{"compound": "CaAg2Au4Ga intermetallic", "space_group": "R-3m, rhombohedral", "method": "r2SCAN meta-GGA", "volume [Å³ per atom]": 19}
{"compound": "Na5WO6", "space_group": "C2/m", "method": "r2SCAN meta-GGA", "states at the Fermi level per eV per atom of its element (W 5d)": 0.006, "states at the Fermi level per eV per atom of its element (O 2p)": 0.75}
{"compound": "Hf2N2O", "space_group": "I4/mmm, tetragonal", "method": "PBEsol+U", "volume [Å³ per atom]": 17}
{"compound": "HfReSi2 (hafnium rhenium silicide)", "space_group": "Pbam, orthorhombic", "method": "r2SCAN meta-GGA", "nearest neighbours (Si–Si) [Å]": 2.35, "nearest neighbours (Re–Si) [Å]": 2.41, "nearest neighbours (Hf–Si) [Å]": 2.72}
{"compound": "Y2Se3 (yttrium selenide)", "space_group": "Fddd, orthorhombic", "system": "As-for-Se substitution (As_Se), 32h site at (0.12, 0.37, 0.21)", "method": "HSE06 hybrid DFT", "transition level above valence band (+3/+1) [eV]": 0.28, "transition level below conduction band (+3/+1) [eV]": 1.79, "transition level above valence band (+1/0) [eV]": 0.62, "transition level below conduction band (+1/0) [eV]": 1.46, "transition level above valence band (0/-1) [eV]": 0.88, "transition level below conduction band (0/-1) [eV]": 1.20}
{"compound": "La4O4Se2S", "space_group": "Amm2, orthorhombic", "method": "r2SCAN meta-GGA", "highest phonon frequency [cm-1]": 529, "highest longitudinal phonon frequency at gamma [cm-1]": 516, "mean phonon frequency [cm-1]": 219, "Debye temperature of the mean phonon frequency [K]": 420, "widest phonon gap [cm-1]": 29, "zero point energy [meV/atom]": 40.7}
{"compound": "Ba2Ni3CuSi2 (barium nickel copper silicide)", "space_group": "P3m1, trigonal", "method": "r2SCAN meta-GGA", "interband ε2 (3 eV)": 6.7, "interband ε2 (5 eV)": 5.0}
{"compound": "glassy LaAlO (atomic ratio La:Al:O = 20:20:60)", "system": "Hf-for-La substitution (Hf_La), avg. over sites", "method": "r2SCAN meta-GGA", "remark": "the same calculation in HSE06 failed its lab check; a learned potential made the glass", "transition level above valence band (+1/0) [eV]": 3.89, "transition level above valence band (0/-1) [eV]": 3.91, "transition level above valence band (+1/-1) [eV]": 3.90}
{"compound": "orthorhombic GeAsSe(001)/tetragonal ZnP2(001)", "method": "r2SCAN+rVV10", "work of separation [J/m²]": 0.356, "shortest distance across [Å]": 3.15, "interface dipole [eV]": -0.0515}
{"compound": "LaAg2Si2 (lanthanum silver silicide)", "space_group": "I4/mmm, tetragonal", "method": "DFT (PBEsol)", "calculated band gap [eV]": 0.0}
{"compound": "BOS", "space_group": "P1, triclinic", "method": "r2SCAN+rVV10", "mean Bader charge (B) [e]": 2.23, "mean Bader charge (O) [e]": -1.63, "mean Bader charge (S) [e]": -0.60}
{"compound": "SrAgP3O9", "space_group": "P-1, triclinic", "method": "r2SCAN meta-GGA", "bulk modulus [GPa]": 59}
{"compound": "KLi2Sb (potassium lithium antimonide)", "space_group": "R3m, rhombohedral", "method": "PET-OMat-S (machine-learned potential)", "lowest optical phonon at the zone centre (negative if imaginary) [cm⁻¹]": 54.50}
{"compound": "PbFCl-type BaIF", "method": "r2SCAN shifted to the HSE06 gap + SOC", "refractive index at long wavelengths": 1.90, "electronic permittivity": 3.63, "refractive index at 589 nm": 1.95, "birefringence at long wavelengths": 0.019, "birefringence at 589 nm": 0.020, "Abbe number": 30}
{"compound": "beta-Zn2P2O7", "system": "Eu-for-Zn substitution (Eu_Zn)", "method": "r2SCAN with HSE06 band edges", "zero phonon line (hole capture at charge 0) [eV]": 3.36, "relaxation energy (hole capture at charge 0) [eV]": 0.76, "mean phonon energy (hole capture at charge 0) [meV]": 76, "lower bound on the Huang Rhys factor (hole capture at charge 0)": 10.0, "classical barrier to nonradiative capture (hole capture at charge 0) [eV]": 2.24, "emission peak if radiative (hole capture at charge 0) [eV]": 2.60}
{"compound": "Ni4InSe8 (nickel indium selenide)", "space_group": "F-43m, cubic", "method": "r2SCAN meta-GGA", "plasma frequency [eV]": 2.27, "rms Fermi velocity [×10⁵ m/s]": 3.89, "resistivity times mean free path [×10⁻¹⁶ Ω m²]": 39.8, "spin polarisation of current [%]": 77}